* MgMnSc₄S₈ [#160]: DFT (r2SCAN) phonon cutoff frequency 409 1/cm, frequency of the uppermost LO branch as q → 0 406 1/cm, centroid of the phonon DOS 219 1/cm, Debye temperature from the mean phonon frequency 420 K, maximum phonon gap 12 1/cm, phonon zero-point energy EZP 40.8 meV per atom
* Cu₂Mg(PO₄)₂ [#1]: DFT (r2SCAN) phonon cutoff frequency 1184 1/cm, frequency of the uppermost LO branch as q → 0 1180 1/cm, centroid of the phonon DOS 476 1/cm, Debye temperature from the mean phonon frequency 913 K, maximum phonon gap 254 1/cm, phonon zero-point energy EZP 88.5 meV per atom